Computed values

Formula	Space group	Theory	Mean atomic volume [Å^3/atom]
Cs6Fe4O7Se2	P-3m1, no. 164	r2SCAN+rVV10	23
CdAl2ThO6	R32	r2SCAN	10